Al$_3$PAs$_2$ (space group #119), at a pressure of 1 GPa by PBEsol+D3(BJ) => volume 21.3 Å^3/atom
chalcopyrite CuBSe$_2$, native Se interstitial (Se$_{\mathrm{i}}$), in the growth limit that most favours this defect by r2SCAN with HSE06 band edges => E$_{form}$ at the VBM (q = +1) 3.48 eV, E$_{form}$ at the VBM (q = 0) 3.55 eV, E$_{form}$ at the VBM (q = -1) 5.95 eV, E$_{form}$ at the VBM (q = -2) 7.66 eV